At the Boltzmann equation in the hybrid HSE06 level, tetragonal Ga2Sc4O (space group I4/mmm, no. 139) (remark: without scattering by electrons; metallic, and in good metals electrons carry most of the heat; the lattice part leaves out scattering by electrons, so may be too high) shows a κ_L,max/κ_L,min at room temperature (HSE06, BTE) of 3.33, a smallest principal value of the HSE06 BTE lattice thermal conductivity tensor at room temperature of 2.43 W/mK and an orientationally averaged κ_ph at room temperature from the BTE with HSE06 force constants of 6.20 W/mK.

According to Boltzmann equation in the hybrid HSE06, NiTiTeO6 (space group P-31c) (remark: without scattering by spins) has a κ_L,max/κ_L,min at room temperature (HSE06, BTE) of 1.25, a smallest principal value of the HSE06 BTE lattice thermal conductivity tensor at room temperature of 5.12 W/mK, an orientationally averaged κ_ph at room temperature from the BTE with HSE06 force constants of 5.97 W/mK and an isotropically averaged κ_ph for 50 nm grains at room temperature at the HSE06 level of 3.7 W/mK.